Computed values

Pb2HgO2Cl2 in C2/m by rev-vdW-DF2 -> unit-cell volume (Z = 2) 307.9 Å³
Eu3Lu2Sb3O14 in R-3m, No. 166 by r2SCAN meta-GGA -> unit-cell volume (hexagonal axes, Z = 3) 886.4 Å³
YInFe2O6 in R32, No. 155 by SevenNet-0 (machine-learned potential) -> unit-cell volume (hexagonal axes) 351.5 Å³, number of formula units Z 3
Sc4As2PS in Imma, No. 74 by PET-OMAD-S (machine-learned potential) -> unit-cell volume (Z = 4) 599.2 Å³
CsSc4As2Te3 in P-6m2, No. 187 by r2SCAN meta-GGA -> unit-cell volume 269.1 Å³, number of formula units Z 1, volume per atom 26.91 Å³
CrMnPt4Al2 in P4/mmm, No. 123 by WC (remark: not the ground state) -> unit-cell volume (Z = 1) 114.6 Å³
PtNiGe2 in P2_1/m, No. 11 by PET-OMat-S (machine-learned potential) -> unit-cell volume 122.7 Å³, number of formula units Z 2
PbFePuO6 in P-31c, No. 163 by r2SCAN+U -> unit-cell volume (Z = 2) 264.8 Å³